First-principles data

[QSGW with the vertex] BaAl2Si2O8 in P-3: band gap by QSGW with the vertex = 9.33 eV, least direct gap by QSGW with the vertex = 9.52 eV
[QSGW with the vertex] AuRbTe in Pmma, no. 51: band gap by QSGW with the vertex = 2.34 eV, least direct gap by QSGW with the vertex = 2.37 eV